Computed values

## Ca2MgNSb [P4/mmm]
PET-OMAD-S (machine-learned potential) results
V/N: 20.2 A^3/atom